We ran r²SCAN on PdNi4S8 (F-43m) and found that its cell volume is 868.2 Å³, its number of atoms in the cell is 52 and its volume per atom is 16.70 Å³.
When MoNi3Co2 (P-6m2) is calculated with MACE-MPA-0 (machine-learned potential), the unit cell volume is 71.00 Å³ and the number of atoms in the cell is 6.
We ran r²SCAN on PbBiO2Br (Cmcm) and found that its cell volume V (Z = 4) is 418.0 Å³.
When PuMg2 (Fd-3m) is calculated with HSE06, the volume of the conventional unit cell (24 atoms) is 628.4 Å³.
We ran r²SCAN on TlRuOsO6 (Ima2) and found that its conventional cell volume is 514.8 Å³ and its number of atoms in the cell is 36.
When HfTa2MoW2C6 (Pm) is calculated with PET-OMat-S (machine-learned potential), the cell volume V is 132.5 Å³, the number of atoms in the cell is 12 and the volume per atom is 11.04 Å³.
We ran HSE06 on CsBH2F2 (Imm2) and found that its volume of the conventional unit cell (12 atoms) is 216.6 Å³ and its volume per atom is 18.05 Å³.
We ran PBEsol on In2BSb3 (P-3m1) and found that its unit cell volume is 139.8 Å³ and its number of formula units Z is 1.
We ran r²SCAN on MgPd2Cu (I4/mmm) and found that its volume of the conventional unit cell is 227.0 Å³ and its number of formula units Z is 4.
When zincblende BP is calculated with PBE, the unit cell volume (8 atoms) is 93.99 Å³ and the volume per atom is 11.75 Å³.
We ran MACE-MPA-0 (machine-learned potential) on YSc2In2N5 (Immm) and found that its unit cell volume (Z = 2) is 255.0 Å³ and its volume per atom is 12.75 Å³.
When CoNi3Cu4 (P-4m2) is calculated with PET-OMat-S (machine-learned potential), the cell volume (Z = 1) is 89.95 Å³ and the volume per atom is 11.24 Å³.